Simulation summary

Compound; Symmetry; Case; Theory; Remark; Result
hexagonal CoTiSi; P-62m, no. 189; -; r²SCAN; -; volume 13 Å³/atom
monoclinic Zn3Au2Ag2; C2/m, no. 12; -; r²SCAN; metallic, and in good metals electrons carry most of the heat; "bulk over shear modulus 4.14; longitudinal sound speed 3.52 km/s; transverse sound speed 1.51 km/s; mean sound speed 1.70 km/s; Debye temperature 201 K; minimum lattice thermal conductivity 0.57 W/(m K)"
monoclinic Sn3MoAs6; P21, no. 4; -; r²SCAN+rVV10; -; "energy above competing phases 70 meV/atom; cohesive energy 3.55 eV/atom; states at Fermi level 0.09 per eV per atom"
YHf2N3; P-3m1; (10-12) surface; r²SCAN; -; surface energy 1.5 J/m2
triclinic ZrMg4N4; P-1, no. 2; Li substitutional on Mg, 2i Wyckoff site with reduced coordinates (0.24, 1.0, 0.08); DD-RSH-CAM; further charges may be stable; "transition level above valence band (0/-1) 1.04 eV; transition level below conduction band (0/-1) 1.81 eV"
orthorhombic OsMg2H4; Cmcm, no. 63; -; r²SCAN shifted to the HSE06 gap; -; "refractive index at long wavelengths 2.38; electronic permittivity 5.68; refractive index at 589 nm 2.51; birefringence at long wavelengths 0.193; birefringence at 589 nm 0.264; onset of direct absorption at 1 per μm 3.24 eV"
monoclinic VGdOSe2; C2/m, no. 12; -; r²SCAN; -; "states at the Fermi level per eV per atom of its element (Gd 5d) 0.008; states at the Fermi level per eV per atom of its element (Gd 4f) 0.004; states at the Fermi level per eV per atom of its element (V 3d) 0.17; states at the Fermi level per eV per atom of its element (O 2p) 0.013; states at the Fermi level per eV per atom of its element (Se 4p) 0.015"
tetragonal AlGa4Rh; I4/mcm, no. 140; -; r²SCAN; -; "mean Bader charge (Rh) -1.93 e; mean Bader charge (Ga) 0.06 e; mean Bader charge (Al) 1.70 e"